With r²SCAN+rVV10, we obtain for SrBi2O4 (R-3m) (remark: elastically unstable) an elastic constant C11 of 123 GPa, an elastic constant C12 of 103 GPa, an elastic constant C13 of 22.7 GPa, an elastic constant C33 of 51.1 GPa, an elastic constant C44 of -2.5 GPa and an elastic constant C14 of -2.3 GPa.

Calculations on Rh2PtSn2 (Cmc21) with r2SCAN yield an elastic constant C11 of 260 GPa, an elastic constant C12 of 159 GPa, an elastic constant C13 of 140 GPa, an elastic constant C22 of 219 GPa, an elastic constant C23 of 123 GPa and an elastic constant C33 of 175 GPa.

With r2SCAN, we obtain for CuNi₄ (I4/m) an elastic constant C11 of 309 GPa, an elastic constant C12 of 145 GPa, an elastic constant C13 of 169 GPa, an elastic constant C33 of 281 GPa, an elastic constant C44 of 132 GPa and an elastic constant C66 of 107 GPa.

With r2SCAN, we obtain for CaIrSi (P4/nmm) an elastic constant C11 of 218 GPa, an elastic constant C12 of 74.9 GPa, an elastic constant C13 of 47.7 GPa, an elastic constant C33 of 73.6 GPa, an elastic constant C44 of 48.3 GPa and an elastic constant C66 of 111 GPa.